DFT results

Ca6TbFe4Sb13 in P4/m, tetragonal
functional: DFT (PBE)
volume of the conventional unit cell (24 atoms): 590.9 Å³
volume per atom: 24.62 Å³